First-principles data

| crystal | space group | case | functional | remark | result | experiment |
|---|---|---|---|---|---|---|
| Cl4OW | I4, tetragonal | (001) biaxial strain, ε = +0.5% | r2SCAN+rVV10 | - | lattice constant a 8.471 Å; lattice constant c 3.897 Å; density 4.058 g/cm³; mean distance to the nearest neighbour 2.106 Å; shortest distance from Cl to its first shell of neighbours 2.293 Å; longest distance from Cl to its first shell of neighbours 2.293 Å | unstrained Cl4OW (tetragonal, I4): a = 8.463, c = 3.989 Å (X-ray powder diffraction), density = 3.95 g/cm³ |
| Cl4Cs2F2Se | I4/mmm, tetragonal | - | DFT-r2SCAN | - | lattice constant a 7.124 Å; lattice constant c 10.30 Å; density 3.331 g/cm³; mean distance to the nearest neighbour 2.522 Å; shortest distance from Se to its first shell of neighbours 1.916 Å; longest distance from Se to its first shell of neighbours 1.916 Å | - |
| cubic BN | - | - | DFT-HSE06 | - | lattice constant a 3.596 Å; density 3.544 g/cm³; mean distance to the nearest neighbour 1.557 Å; shortest distance from N to its first shell of neighbours 1.557 Å; longest distance from N to its first shell of neighbours 1.557 Å | a = 3.615 Å (zinc blende, high-pressure form), density = 3.45 g/cm³ (cubic (borazon), single crystal) |
| Ca2MnO6Sb | C2/m, monoclinic | - | DFT-HSE06 | not the ground state | lattice constant a 9.678 Å; lattice constant b 5.388 Å; lattice constant c 5.367 Å; density 4.959 g/cm³; mean distance to the nearest neighbour 1.996 Å; β of the conventional cell 122.4 ° | - |